First-principles data

compound; space group; case; functional; remark; result
cubic MnOs; Pm-3m, cubic; -; r2SCAN; -; "calculated density 15.13 g cm⁻³; E_coh 5.73 eV per atom; density of states at the Fermi level 0.44 per eV per atom"
trigonal Mo₂TaC₂N; P-3m1, trigonal; at the lattice parameters of Hf₂TaC₂N; r2SCAN; -; "electronic DOS in a window of about ±0.2 eV centered on the Fermi energy 0.578 states/eV per atom; orientationally averaged unscreened plasma frequency 5.148 eV; ωp (basal plane) 5.633 eV; free-carrier plasma energy in the c direction 4.008 eV; mean ρ0 × λ over crystal directions 9.052 10⁻¹⁶ Ω m²; product of resistivity and electron mean free path in the ab plane 7.566 10⁻¹⁶ Ω m²"
Gd4CON2; R-3m; -; r2SCAN; -; "calculated density 9.00 g cm⁻³; energy relative to competing phases 49 meV atom⁻¹; E_coh 6.27 eV per atom; density of states at the Fermi level 0.15 per eV per atom"
tetragonal GaAl₂SbAs₂; I-4m2, tetragonal; -; PET-OMAD-S (machine-learned potential); -; bulk modulus B0 59 GPa
GeS; -; sheet, +0.8% uniaxial strain in its plane, at right angles to a shortest lattice vector; PBEsol; -; "reciprocal of the direction-averaged inverse hole effective mass 0.198 m₀; strain-induced change in total energy 0.027 meV atom⁻¹; uniaxial stress (tension positive) 0.085 N/m"
trigonal Sn₂Sb₁₂P₇; P-3, trigonal; -; PBEsol; -; volume 24.3 Å3/atom
cubic MnNi₃H₄; Pm-3m, cubic; -; r2SCAN; -; net spin moment 0.00 μB/atom
hexagonal VB₂; -; +4.5% shear, axes [0001] and [11-20]; PBE; -; "electronic DOS in a window of about ±0.2 eV centered on the Fermi energy 0.394 states/eV per atom; mean carrier speed at the Fermi energy 4.978 10⁵ m/s; orientationally averaged unscreened plasma frequency 6.122 eV; mean ρ0 × λ over crystal directions 7.118 10⁻¹⁶ Ω m²"
cubic perovskite SrCrO3; Pm-3m; -; r2SCAN+U; -; ΔHf -2.62 eV per atom
orthorhombic RaI₂; Pnma, orthorhombic; -; HSE06; -; calculated energy gap 4.40 eV
hexagonal LaNiAsN; P-6m2, hexagonal; -; r2SCAN; -; ΔHf -0.75 eV per atom
monoclinic MgBCH; P2/c, monoclinic; -; r2SCAN; -; ΔHf -0.22 eV per atom
tetragonal YNb₂Si₂C; P4/mmm, tetragonal; -; r2SCAN+rVV10; -; "calculated density 5.63 g cm⁻³; energy relative to competing phases 182 meV atom⁻¹; E_coh 6.49 eV per atom; density of states at the Fermi level 0.41 per eV per atom"
trigonal Lu₂WO₆; P312, trigonal; -; r2SCAN; -; "calculated density 8.99 g cm⁻³; energy relative to competing phases 108 meV atom⁻¹; E_coh 6.92 eV per atom"
LiCa2Tl; Fm-3m; -; PBE; -; "calculated density 4.19 g cm⁻³; energy relative to competing phases -17 meV atom⁻¹; E_coh 2.15 eV per atom; density of states at the Fermi level 0.60 per eV per atom"
monoclinic RbK₃Nb₃SbO₁₂; Cm, monoclinic; -; r2SCAN; -; "calculated density 5.14 g cm⁻³; energy relative to competing phases 22 meV atom⁻¹; E_coh 5.46 eV per atom"
rhombohedral ordered CuIn₀.₅Al₀.₅O₂; R-3m, rhombohedral; -; PBEsol; doubtful; "direction-averaged optical dielectric constant 5.556; mean κ_lat (T = 300 K) 12.98 W/mK; phonon thermal conductivity perpendicular to the c-axis at 300 K 11.97 W/mK; phonon thermal conductivity along the c-axis at 300 K 15.00 W/mK; lattice thermal conductivity (κxx + κyy + κzz)/3 at 300 K with one isotope per element 13.14 W/mK; long-wavelength index of refraction (isotropic average) 2.357"
tetragonal LaRhGa₃; I4mm, tetragonal; -; PET-OMat-S (machine-learned potential); without LO-TO splitting; ω_max(Γ) 231 cm^-1
rock-salt MgSe; Fm-3m, cubic; (110) slab, thickness t = 3.9 Å; PBE; -; surface EA 3.56 eV
orthorhombic Mn₆Fe₃Se₁₀; C222, orthorhombic; -; r2SCAN; -; "calculated density 4.57 g cm⁻³; energy relative to competing phases 45 meV atom⁻¹; density of states at the Fermi level 0.30 per eV per atom"
hexagonal CaRhB; P6₃/mmc, hexagonal; -; r2SCAN; -; net spin moment 0.00 μB/atom
trigonal KAuGeH; P3m1, trigonal; -; PBEsol with the coupling to phonons; -; Sommerfeld constant γ 3.79 mJ/(mol K²)
LiCrVF6; P-31c; -; PBE; -; "calculated density 3.72 g cm⁻³; energy relative to competing phases 43 meV atom⁻¹; E_coh 4.69 eV per atom"
tetragonal ordered Hf₀.₇₅Ti₀.₂₅O₂; I-42m, tetragonal; -; DD-r2SCANH with spin-orbit coupling; -; bandgap difference (lowest direct − fundamental, DD-r2SCANH) 0.17 eV
NbP; P-6m2; -; PBEsol; -; "electronic DOS in a window of about ±0.2 eV centered on the Fermi energy 0.254 states/eV per atom; mean carrier speed at the Fermi energy 3.148 10⁵ m/s; orientationally averaged unscreened plasma frequency 2.263 eV; ωp (basal plane) 1.993 eV; free-carrier plasma energy in the c direction 2.725 eV; mean ρ0 × λ over crystal directions 39.30 10⁻¹⁶ Ω m²"
TlBi2O4I; P4/mmm; -; an optimally tuned hybrid with spin-orbit coupling; -; calculated energy gap 2.28 eV
orthorhombic YNi; Cmcm, orthorhombic; -; r2SCAN; -; calculated energy gap 0.00 eV
monoclinic KCo₃Se₆; Cm, monoclinic; -; r2SCAN; -; ΔHf -0.50 eV per atom
trigonal HfSSe; P-3m1, trigonal; 2D sheet, 2 monolayers; PBE+D3(BJ); -; cleaving energy 0.43 J m⁻²
orthorhombic TaMoN₂; Imm2, orthorhombic; -; PBEsol; -; calculated energy gap 0.00 eV
monoclinic La₂CdS₂Br₄; C2, monoclinic; temperature: 300; Boltzmann equation in PET-MAD, on a structure that the potential relaxed and DFT didn't; -; "off-diagonal share of the lattice thermal conductivity at 300 K in an MLIP-based BTE calculation 11 %; Γ_4ph/Γ_total of heat-carrying modes (300 K, BTE, ML potential) 11 %; phonon mean-free-path at a normalised accumulated thermal conductivity of 0.5 at 300 K (Peierls–Boltzmann equation, ML interatomic potential) 8.6 nm"
1T-SiTe₂; -; -; r2SCAN+D4; -; exfoliation energy 15.7 meV Å⁻²